First-principles data

LaPd2Zn2 intermetallic in C2/m / DFT (r2SCAN) / Zn 3d orbital occupancy per atom 10 / occupied Zn 3d band center relative to the Fermi level -7.36 eV
lanthanum cobalt bromide (La2Co2Br) in P-6m2 / DFT (r2SCAN) / DOS(EF) 0.58 per eV per atom